## cesium rubidium indium bromide (CsRbIn2Br4) (C2), C2 order with 67% unlike pairs
HSEsol results
remark: doubtful: it includes the strain energy of another functional's geometry
energy measured from that of the C2 ordering with an unlike-pair fraction of 100%: -2.738 meV per atom